Simulation summary

We ran r2SCAN on Sr2TaWO6 [I4/m] and found that its magnetic moment is 0.00 μB/formula unit.
We ran r2SCAN+rVV10 on KYThTe4 [P21/m] and found that its magnetic moment is 0.00 μB/formula unit.
We ran r2SCAN on barium metasilicate [I-4] and found that its magnetic moment is 0.00 μB/formula unit.
When Co3Se4O10Cl2 [C2/m] is calculated with r2SCAN+U, the magnetic moment is 3.00 μB/formula unit.
We ran PBE on CsP₂Tc₂ [I4/mmm] and found that its magnetic moment is 0.00 μB/formula unit.
When Pb2BrClF2 [P4mm] is calculated with r2SCAN+rVV10, the magnetic moment is 0.00 μB/formula unit.
When Mn₃O₁₂SrV₄ [C2/m] is calculated with r2SCAN (remark: another spin order may be lower), the magnetic moment is 4.94 μB/formula unit.
We ran PBE on CaF₅Mn [C2/c] and found that its magnetic moment is 0.00 μB/formula unit.
We ran r2SCAN on As₃Pt₄Sr₂ [I-4m2] and found that its magnetic moment is 0.00 μB/formula unit.
When As₃Cd₄K [P4/mmm] is calculated with r2SCAN+rVV10, the magnetic moment is 0.00 μB/formula unit.
We ran LDA on CrTe₆Ti₃ [R-3] (remark: doubtful: the run may have ended in a false, metastable or unconverged electronic or spin state) and found that its magnetic moment is 0.00 μB/formula unit.
We ran r2SCAN on inverse perovskite LiSrH3 [Pm-3m] and found that its magnetic moment is 0.00 μB/formula unit.
We ran HSE03 on InO₂V [R-3m] (remark: another spin order may be lower) and found that its magnetic moment is 1.99 μB/formula unit.
When AlCuHg₂S₄ [I-42m] is calculated with r2SCAN, the magnetic moment is 0.00 μB/formula unit.
When Fe₆SiZn [P4/mmm] is calculated with r2SCAN (remark: another spin order may be lower), the magnetic moment is 14.70 μB/formula unit.
We ran PBE+U on CoF₄Na₂ [P2₁/c] (remark: another spin order may be lower) and found that its magnetic moment is 3.00 μB/formula unit.